DFT results

Tl2ClBr [Fd-3m] by PBEsol => conventional cell volume 2125 Å³, number of formula units Z 16
BaSn3S4 [Pm] by r2SCAN+rVV10 => unit-cell volume 211.0 Å³, number of formula units Z 1, volume per atom 26.37 Å³
HfZrO2Se2 [Pmm2] by PBEsol => conventional cell volume (6 atoms) 117.2 Å³
LaAgO2 [R-3m] by MACE-MPA-0 (machine-learned potential) => unit cell volume (hexagonal axes, Z = 3) 240.5 Å³
Ti5O8 [R3] by r2SCAN+U => volume of the conventional unit cell (hexagonal axes, 117 atoms) 1307 Å³
full-Heusler Rh2MnGe by r2SCAN => unit cell volume 220.0 Å³, number of formula units Z 4
Li8AgAuBr6 [Immm] by PET-OMAD-S (machine-learned potential) => cell volume (32 atoms) 631.4 Å³
YFBr2 [P63/mmc] by HSE06+D3 => volume of the unit cell (8 atoms) 195.0 Å³
HfIrRh2 [P4/mmm] by PBEsol => conventional cell volume (Z = 1) 59.51 Å³
Y2Co2Ru [C2/c] by r2SCAN => conventional cell volume 369.2 Å³, number of atoms in the cell 20
N4S5 [P21] by rVV10 => unit-cell volume (18 atoms) 350.1 Å³
Ti4AuHgC2 [P-6m2] by r2SCAN => cell volume 114.6 Å³, number of formula units Z 1
InTlBr6 [R-3] by SevenNet-0 (machine-learned potential) => conventional cell volume (hexagonal axes) 811.0 Å³, number of atoms in the cell 24, volume per atom 33.79 Å³
Mo3Pd4 [R-3] by r2SCAN => unit cell volume (hexagonal axes, Z = 6) 636.3 Å³
Au4In3Sb [Pmmm] by PBEsol (remark: doubtful: it relaxed to a cell whose proportions differ from the given one's by over 8%) => unit-cell volume 177.6 Å³, number of formula units Z 1, volume per atom 22.21 Å³
NaMg2AlSeS3 [Cm] by optB88-vdW => unit cell volume (Z = 2) 385.0 Å³
CsSrSb [P4/nmm] by PET-OMAD-S (machine-learned potential) => volume of the unit cell 276.7 Å³, number of formula units Z 2
NaTl3Li4S4 [P-43m] by PBE => unit cell volume (Z = 1) 302.0 Å³
Mg14SiSb [P-6m2] by r2SCAN => unit-cell volume (16 atoms) 348.5 Å³
Bi2NiTcO6 [C2/c] by r2SCAN+U => volume of the unit cell (Z = 4) 503.2 Å³
Y3ScSi6N8O6 [Cm] by MACE-MPA-0 (machine-learned potential) => unit cell volume (Z = 2) 567.3 Å³
Na5Ca5Au2O4 [R-3m] by r2SCAN => unit-cell volume (hexagonal axes) 1018 Å³, number of atoms in the cell 48, volume per atom 21.20 Å³
CaSrNb2O6 [P4/mmm] by PBE => volume of the unit cell 131.3 Å³, number of formula units Z 1, volume per atom 13.13 Å³
EuNb2V2 [I4/mmm] by r2SCAN => volume of the unit cell (Z = 2) 188.6 Å³